Task: estimate the r2SCAN with spin–orbit coupling result for YAgSeS (P2_1, monoclinic).
Answer: thermopower S (undoped, best-conducting direction, 900 K) -330 μV K⁻¹, Seebeck coefficient S of the undoped material at 900 K along the axis of second-highest conductivity 120 μV K⁻¹ and intrinsic thermopower along the third most conductive direction at 900 K -65 μV K⁻¹

Task: estimate the r2SCAN with HSE06 band edges result for a missing Se atom in ZnRh2Se4 (Fd-3m, cubic).
Answer: (+2/+1) double donor level above the valence band 0.24 eV, (+2/+1) double donor level below the conduction band 1.09 eV, (+1/0) donor level above the valence band 0.54 eV, (+1/0) donor level below the conduction band 0.79 eV, (0/-1) acceptor level above the valence band 1.07 eV and (0/-1) acceptor level below the conduction band 0.26 eV

Q: What does HISS give for ordered Zr0.5Ti0.5W2 (F-43m, cubic)?
A: The theoretical energy band gap is 0.00 eV.

Q: What does PBEsol+DMFT give for Fe4SnC2Se (P-6m2)?
A: The highest long-lived on-site d-electron moment in the paramagnetic (PM) phase is 1.182 μ_B, the instantaneous d-shell moment (maximum over sites) is 2.077 μ_B and the quasiparticle mass renormalization is 2.197.